At the DFT (r2SCAN) level, Ca₂TiO₄ (#62) shows a highest phonon frequency of 824 cm-1, a highest longitudinal phonon frequency at gamma of 824 cm-1, a mean phonon frequency of 354 cm-1, a Debye temperature of the mean phonon frequency of 679 K, a widest phonon gap of 170 cm-1 and a zero point energy of 65.8 meV/atom.
At the r2SCAN+rVV10 level, barium trifluoromethanesulfonate (#15) shows a highest phonon frequency of 1337 cm-1, a highest longitudinal phonon frequency at gamma of 1337 cm-1, a mean phonon frequency of 507 cm-1, a Debye temperature of the mean phonon frequency of 972 K, a widest phonon gap of 244 cm-1 and a zero point energy of 94.2 meV/atom.
At the r2SCAN+U level, KLi₃Fe(C₂O₄)₃ (#15) shows a highest phonon frequency of 1725 cm-1, a highest longitudinal phonon frequency at gamma of 1722 cm-1, a mean phonon frequency of 572 cm-1, a Debye temperature of the mean phonon frequency of 1098 K, a widest phonon gap of 409 cm-1 and a zero point energy of 106.4 meV/atom.
At the r2SCAN+rVV10 level, ordered MoSe₀.₅S₁.₅ (#156) shows a highest phonon frequency of 467 cm-1, a mean phonon frequency of 272 cm-1, a Debye temperature of the mean phonon frequency of 522 K, a widest phonon gap of 7 cm-1, a zero point energy of 50.6 meV/atom and an isochoric specific heat at 298 K of 0.349 J/(g K).
According to r2SCAN+U, nickel orthotitanate (#227) has a highest phonon frequency of 794 cm-1, a highest longitudinal phonon frequency at gamma of 779 cm-1, a mean phonon frequency of 369 cm-1, a Debye temperature of the mean phonon frequency of 707 K, a widest phonon gap of 121 cm-1 and a zero point energy of 68.6 meV/atom.
At the DFT (r2SCAN) level, AgInZrS₄ (#74) shows a highest phonon frequency of 356 cm-1, a mean phonon frequency of 182 cm-1, a Debye temperature of the mean phonon frequency of 349 K, a widest phonon gap of 0 cm-1, a zero point energy of 33.8 meV/atom and an isochoric specific heat at 298 K of 0.365 J/(g K).
At the r2SCAN+rVV10 level, La₂MnInSe₅ (#36) (remark: has imaginary modes; may be too low, without LO-TO splitting) shows a highest phonon frequency of 224 cm-1.
At the r2SCAN+rVV10 level, phenyl cyanide (#7) shows a highest phonon frequency of 3278 cm-1, a highest longitudinal phonon frequency at gamma of 3278 cm-1, a mean phonon frequency of 1111 cm-1, a Debye temperature of the mean phonon frequency of 2131 K, a widest phonon gap of 967 cm-1 and a zero point energy of 206.6 meV/atom.